DFT results

crystal, symmetry, theory, result
Dy₂O₃, Pnma, r2SCAN meta-GGA, unit cell volume (20 atoms) 254.0 Å³
dhcp La, P63/mmc, r2SCAN meta-GGA, unit cell volume 149.0 Å³; number of atoms in the cell 4
Ba₂Pd₃As₂, P2₁/c, r2SCAN+rVV10, unit cell volume (Z = 2) 350.3 Å³
Mg₃Be₃Se₄Te₂, P3m1, r2SCANh, unit cell volume (12 atoms) 282.8 Å³
Co₂CuAl₄, C2/m, r2SCAN meta-GGA, unit cell volume (14 atoms) 188.8 Å³
CuBe₂GaTe₄, I4̄2m, HSE06+D3, unit cell volume (16 atoms) 378.9 Å³
ErYO2(SeO4), Cc, r2SCAN+rVV10, unit cell volume 432.4 Å³; number of formula units Z 4
Ti₂CdC, P6₃/mmc, DFT (PBEsol), unit cell volume (Z = 2) 116.3 Å³; volume per atom 14.54 Å³
Sr₂ZrPbO₆, P4/mmm, PET-OMat-S (machine-learned potential), unit cell volume 150.7 Å³; number of formula units Z 1; volume per atom 15.07 Å³
MgAl₃O, P4/mmm, r2SCAN meta-GGA, unit cell volume (10 atoms) 144.0 Å³
Ta11Mo, Immm, DFT (PBEsol), unit cell volume (24 atoms) 418.5 Å³
Au₅Cu, P6̄2m, DFT (PBEsol), unit cell volume 98.88 Å³; number of atoms in the cell 6; volume per atom 16.48 Å³
TiWO5, I4mm, CHGNet 0.3.0 (machine-learned potential), unit cell volume (14 atoms) 248.2 Å³; volume per atom 17.73 Å³
CsRbHgCl₄, Ama2, r2SCAN+rVV10, unit cell volume 948.6 Å³; number of formula units Z 4
Ti₂Au₃, C2/m, r2SCAN meta-GGA, unit cell volume (10 atoms) 169.1 Å³
CdIn₅, P4/mmm, PET-OMAD-S (machine-learned potential), unit cell volume (Z = 1) 149.1 Å³; volume per atom 24.85 Å³
MgZnO₂, P3m1, AM05, unit cell volume 47.68 Å³; number of atoms in the cell 4
YMg₅Al₉C₁₀, P1, r2SCANh, unit cell volume 296.2 Å³; number of formula units Z 1
HfPbGe₂O₈, P2/m, DFT (PBEsol), unit cell volume (12 atoms) 136.0 Å³
ScCoNiGe2, I-4m2, DFT (PBEsol), unit cell volume 145.2 Å³; number of formula units Z 2
NiCoAl4, P3m1, r2SCAN meta-GGA, unit cell volume (6 atoms) 80.24 Å³; volume per atom 13.37 Å³
Nb2Mo3N5, P-6m2, r2SCAN meta-GGA, unit cell volume (10 atoms) 103.9 Å³
Be₂SSe, P4̄m2, PET-OMat-S+D3(BJ) (machine-learned potential), unit cell volume (4 atoms) 61.13 Å³
Sr₄SeTe₃, Cmmm, HSE06 hybrid DFT, unit cell volume (16 atoms) 574.0 Å³
Zn₂Al₂Te₅, P3̄m1, r2SCAN+D3(BJ), unit cell volume (Z = 1) 254.5 Å³
La₂Mn₂Si₂C, C2/m, DFT (PBE), unit cell volume (14 atoms) 254.9 Å³
Zr₂Nb₂Pd, I4/mmm, BLYP, unit cell volume (10 atoms) 201.1 Å³
SrCu₂O₂, I4₁/amd, r2SCAN meta-GGA, unit cell volume 293.2 Å³; number of atoms in the cell 20
V₂ReRu, Fm3̄m, PET-OMat-S (machine-learned potential), unit cell volume (16 atoms) 221.1 Å³
NaOCN, R3m, r2SCAN meta-GGA, unit cell volume (hexagonal axes) 167.2 Å³; number of atoms in the cell 12
Ag2CuSbO4, P1, r2SCAN+rVV10, unit cell volume (Z = 9) 954.7 Å³; volume per atom 13.26 Å³
NaCuCo₂O₄, P1̄, PET-OMAD-S (machine-learned potential), unit cell volume 73.77 Å³; number of formula units Z 1; volume per atom 9.222 Å³